DFT results

At the HSE06 hybrid DFT level, CuAuBr4 (space group P-1) shows a calculated minimum direct energy gap of 1.31 eV.
At the r2SCAN meta-GGA level, AgUO2(PO4) (space group P4/nmm) shows a calculated minimum direct energy gap of 2.15 eV.
According to r2SCAN meta-GGA, the potassium scandium bromide KScBr4 (space group C2/c) has a calculated minimum direct energy gap of 3.55 eV.
According to HSE06 hybrid DFT, the potassium silver hydride KAgH2 (space group I-42d) has a calculated minimum direct energy gap of 3.93 eV and a ρ of 3.78 g/cm^3.